PET-OMat-S (machine-learned potential) run on Cr2Al3 in P4_132 finished: conventional cell volume = 275.2 Å³, number of atoms in the cell = 20, volume per atom = 13.76 Å³
r2SCAN run on NaCdVO4 in Cmcm finished: conventional cell volume (Z = 4) = 374.1 Å³
r2SCAN run on Ti3SnN in Pm-3m finished: unit cell volume (Z = 1) = 74.40 Å³, volume per atom = 14.88 Å³
PBEsol run on LaMn4In8 in I4/mmm finished: unit-cell volume (Z = 2) = 508.7 Å³
r²SCAN+SOC run on HfHgCu4 in F-43m finished: unit cell volume (24 atoms) = 336.5 Å³
PET-OMAD-S (machine-learned potential) run on YSi2NbO8 in I-4m2 finished: unit-cell volume = 264.8 Å³, number of atoms in the cell = 24
r2SCAN run on Pt5ZnSe in P4/mmm finished: unit cell volume = 112.3 Å³, number of atoms in the cell = 7
PBEsol run on InGa2AlO6 in R3 finished: cell volume V (hexagonal axes) = 303.9 Å³, number of formula units Z = 3
PBEsol run on CdZnS2 in P-4m2 finished: volume of the unit cell = 87.50 Å³, number of atoms in the cell = 4
PBEsol run on Mo6C5 in C2/m finished: unit cell volume (Z = 2) = 243.2 Å³
SevenNet-0 (machine-learned potential) run on InGaAl2O6 in R32 finished: volume of the conventional unit cell (hexagonal axes) = 611.9 Å³, number of formula units Z = 6
LDA run on CdZnSe2 in P-3m1 finished: volume of the conventional unit cell = 191.1 Å³, number of formula units Z = 2
r2SCAN run on ZrPdSi in Pnma finished: volume of the conventional unit cell (Z = 4) = 197.0 Å³, volume per atom = 16.42 Å³
r²SCAN+D3(BJ) run on CaLaAsSe in R3m finished: conventional cell volume (hexagonal axes, 12 atoms) = 334.5 Å³
PET-OMat-S (machine-learned potential) run on Ta2MoO8 in Cmm2 finished: unit cell volume = 311.2 Å³, number of formula units Z = 2, volume per atom = 14.15 Å³
PBE run on magnesite (MgCO3) in R-3c finished: unit cell volume (hexagonal axes) = 289.8 Å³, number of formula units Z = 6
PET-MAD-S 1.6+D3(BJ) (machine-learned potential) run on zinc-blende InAs in F-43m finished: volume of the unit cell (8 atoms) = 223.9 Å³
PW91 run on Cd2Hg2S3Se in P3m1 finished: cell volume (8 atoms) = 219.2 Å³, volume per atom = 27.40 Å³
SevenNet-0 (machine-learned potential) run on CsRbSe in F-43m finished: cell volume V (Z = 4) = 581.6 Å³, volume per atom = 48.47 Å³
MACE-MPA-0 (machine-learned potential) run on Mn4FeCo3Al4 in I4mm finished: unit cell volume (24 atoms) = 279.9 Å³
r²SCAN+rVV10 run on ScTiFe4 in F-43m (remark: doubtful) finished: volume of the conventional unit cell = 331.7 Å³, number of formula units Z = 4
r2SCAN run on HfZrZn2 in Fm-3m finished: volume of the conventional unit cell (16 atoms) = 287.7 Å³, volume per atom = 17.98 Å³
r2SCAN run on Lu3TlC2 in P6_3/mmc finished: cell volume V = 230.2 Å³, number of atoms in the cell = 12, volume per atom = 19.18 Å³
LDA run on Ti2Mo5S13 in R3 finished: unit cell volume (hexagonal axes, 120 atoms) = 1990 Å³, volume per atom = 16.58 Å³
r2SCAN run on Co15Ga17 in I4/mmm finished: unit cell volume (64 atoms) = 763.5 Å³
r2SCAN run on MoRhAg in Imm2 finished: cell volume (Z = 2) = 91.03 Å³
TPSS run on α-W finished: conventional cell volume (2 atoms) = 32.00 Å³
PBE run on ZrPd3Si3 in Cmcm finished: cell volume V (28 atoms) = 429.2 Å³
r2SCAN run on SrCu2F6 in P-31m finished: volume of the conventional unit cell = 125.7 Å³, number of formula units Z = 1
r2SCAN run on Ni2Pt6Al in P42/mnm finished: unit-cell volume = 252.9 Å³, number of formula units Z = 2, volume per atom = 14.05 Å³
LDA run on ZnO in P42/mnm finished: cell volume V = 95.72 Å³, number of formula units Z = 4
r2SCAN run on CaSnI4 in P2/m finished: cell volume = 259.1 Å³, number of formula units Z = 1